Simulation summary

Formula, Symmetry, Functional, Volume of the unit cell [Å³], Number of atoms in the cell
CsLuS2, "P-3m1, trigonal", r²SCAN, 112.2, 4